Calculated properties

Q: What does r²SCAN give for hexagonal Na₂CdSn (No. 194)?
A: The volume of the conventional unit cell is 217.6 Å³ and the number of atoms in the cell is 8.

Q: What does MACE-MPA-0 (machine-learned potential) give for Sr2PtAl (R3m)?
A: The volume of the conventional unit cell (hexagonal axes, 12 atoms) is 407.9 Å³ and the volume per atom is 33.99 Å³.

Task: estimate the HSEsol result for tetragonal CsPb2Br5 (I4/mcm).
Answer: volume of the conventional unit cell (32 atoms) 1081 Å³

Task: estimate the PBEsol result for PdNi3GeSi3 (Pm).
Answer: volume of the conventional unit cell (Z = 1) 102.9 Å³

Task: estimate the PBE result for tetragonal CoNiAl₂ (No. 123).
Answer: volume of the conventional unit cell (4 atoms) 47.68 Å³

Q: What does EAM (force field) give for monoclinic Ti₂Mo₃ (No. 12)?
A: The volume of the conventional unit cell (10 atoms) is 163.9 Å³.

Task: estimate the r²SCAN+rVV10 result for monoclinic RbTaCl₆ (No. 15).
Answer: volume of the conventional unit cell (Z = 4) 854.1 Å³

Task: estimate the r²SCAN result for orthorhombic La₂CuGe₃ (No. 69).
Answer: volume of the conventional unit cell 1085 Å³, number of formula units Z 8 and volume per atom 22.60 Å³

Q: What does r²SCAN give for CaLa3Rh (Pm-3m)?
A: The volume of the conventional unit cell (Z = 1) is 186.6 Å³.

Q: What does PBE give for rhombohedral Sr₂OTe (No. 166)?
A: The volume of the conventional unit cell (hexagonal axes, 12 atoms) is 318.6 Å³.

Task: estimate the SevenNet-l3i5 (machine-learned potential) result for Mg2AlBiO6 (R3).
Answer: volume of the conventional unit cell (hexagonal axes, 30 atoms) 331.8 Å³ and volume per atom 11.06 Å³

Task: estimate the r²SCAN result for Cs2SiF6 (Fm-3m).
Answer: volume of the conventional unit cell 701.4 Å³ and number of formula units Z 4

Task: estimate the HSE06 result for orthorhombic BaSiO₃.
Answer: volume of the conventional unit cell 323.8 Å³, number of formula units Z 4 and volume per atom 16.19 Å³

Q: What does r²SCAN give for BaSi4O9 (P-6c2)?
A: The volume of the conventional unit cell (28 atoms) is 344.1 Å³ and the volume per atom is 12.29 Å³.

Task: estimate the r²SCAN result for monoclinic Lu₃In₂Ga₇O₁₈ (No. 8).
Answer: volume of the conventional unit cell (60 atoms) 738.6 Å³ and volume per atom 12.31 Å³

Q: What does revPBE give for rhombohedral InAlSb₂ (No. 160)?
A: The volume of the conventional unit cell (hexagonal axes) is 403.8 Å³ and the number of atoms in the cell is 12.